Computed values

* WGa$_{8}$ intermetallic (space group I4/mmm): MACE-MPA-0 (machine-learned potential) mean atomic volume 17.2 A^3/atom
* O (space group I4/mmm), at 2 GPa: DFT-LDA mean atomic volume 9.2 A^3/atom
* Sc$_{4}$SnSiN (space group Cmcm): r²SCAN mean atomic volume 19.3 A^3/atom
* Pt$_{2}$AuCu intermetallic (space group P4mm): EAM (force field) mean atomic volume 14.6 A^3/atom